DFT results

Within PET-MAD-S 1.6 (machine-learned potential), CsKPtCl3Br3 (R3m) is found to have a unit cell volume (hexagonal axes) of 837.9 Å³, a number of atoms in the cell of 27 and a volume per atom of 31.03 Å³.

Within DFT-PBEsol, ordered Al2CS0.5Se0.5 (I-4, no. 82) is found to have a unit cell volume of 252.6 Å³ and a number of atoms in the cell of 16.

Within GAM, CdAu2GeTe4 (I-42m, no. 121) is found to have a unit cell volume (Z = 2) of 554.7 Å³ and a volume per atom of 34.67 Å³.

Within LDA+U, Pb2ScNbO6 (Amm2) is found to have a unit cell volume (20 atoms) of 267.9 Å³.

RhBaSi2 (R-3m, no. 166) was studied in DFT-r2SCAN, where its unit cell volume (hexagonal axes, 12 atoms) equals 261.8 Å³.

Within vdW-DF-cx, BaB6 (Pm-3m, no. 221) is found to have a unit cell volume of 77.14 Å³ and a number of formula units Z of 1.

rock-salt UO was studied in PBE0, where its unit cell volume (Z = 4) equals 116.8 Å³.

Within AM05, AlIn3P3Sb (Cm, no. 8) is found to have a unit cell volume of 427.8 Å³, a number of formula units Z of 2 and a volume per atom of 26.74 Å³.

VLiO3 (R3c, no. 161) was studied in DFT-r2SCAN, where its unit cell volume (hexagonal axes) equals 282.9 Å³, its number of formula units Z equals 6 and its volume per atom equals 9.430 Å³.

Within rVV10, C6H5ClN2 (P-1, no. 2) is found to have a unit cell volume of 316.9 Å³ and a number of formula units Z of 2.

Au3GaSn (P21/m) was studied in DFT-PBEsol, where its unit cell volume equals 197.0 Å³ and its number of formula units Z equals 2.

Within SevenNet-0 (machine-learned potential), PdGd4O7 (C2/m, no. 12) is found to have a unit cell volume of 339.3 Å³ and a number of formula units Z of 2.